Computed values

- CdCaO2 (P-4m2): PET-OMat-S (machine-learned potential) unit cell volume 69.96 Å³, number of formula units Z 1, volume per atom 17.49 Å³